According to r²SCAN+U, FeAs3O9 (Cc, No. 9) has a modulus of rigidity (G) of 33.5 GPa, an elastic modulus (E) of 81.8 GPa, a Poisson's ratio ν of 0.22, a ρ of 3.94 g/cm^3, a bulk modulus B of 46.2 GPa and a universal elastic anisotropy index of 0.45.

According to DFT (r2SCAN), Co9Si4B2 (I-42m, No. 121) has a modulus of rigidity (G) of 121 GPa and an elastic modulus (E) of 311 GPa.

According to DFT (r2SCAN), TaNb2C3 (C2/m, No. 12) has a modulus of rigidity (G) of 220 GPa and an elastic modulus (E) of 538 GPa.

At the DFT (r2SCAN) level, Ti4NbGa3 (I4/mmm) shows a modulus of rigidity (G) of 59.1 GPa, an elastic modulus (E) of 154 GPa, a Poisson's ratio ν of 0.31, a ρ of 6.42 g/cm^3, a bulk modulus B of 133 GPa and a universal elastic anisotropy index of 2.8.